PdGeTeO$_{6}$ in P-31c, trigonal
functional: r2SCAN
second-order elastic constant C$_{11}$: 330 GPa
second-order elastic constant C$_{12}$: 152 GPa
second-order elastic constant C$_{13}$: 83.8 GPa
second-order elastic constant C$_{33}$: 170 GPa
second-order elastic constant C$_{44}$: 61.8 GPa
second-order elastic constant C$_{15}$: 12.5 GPa

Ba$_{2}$Fe$_{2}$AlF$_{11}$ in P3$_{2}$, trigonal
functional: r2SCAN+U
second-order elastic constant C$_{11}$: 103 GPa
second-order elastic constant C$_{12}$: 47.4 GPa
second-order elastic constant C$_{13}$: 44.5 GPa
second-order elastic constant C$_{33}$: 59.5 GPa
second-order elastic constant C$_{44}$: 18.5 GPa
second-order elastic constant C$_{14}$: -5.0 GPa

Ni$_{3}$In$_{2}$Te$_{2}$ in R-3m, rhombohedral
functional: r2SCAN
second-order elastic constant C$_{11}$: 112 GPa
second-order elastic constant C$_{12}$: 51.6 GPa
second-order elastic constant C$_{13}$: 49.4 GPa
second-order elastic constant C$_{33}$: 91.7 GPa
second-order elastic constant C$_{44}$: 46.5 GPa
second-order elastic constant C$_{14}$: -18.7 GPa

TiSi2O6 in C2/c
functional: r2SCAN
second-order elastic constant C$_{44}$: 66.2 GPa
second-order elastic constant C$_{55}$: 71.5 GPa
second-order elastic constant C$_{66}$: 82.0 GPa
second-order elastic constant C$_{15}$: 16.1 GPa
second-order elastic constant C$_{25}$: -4.3 GPa
second-order elastic constant C$_{35}$: -16.4 GPa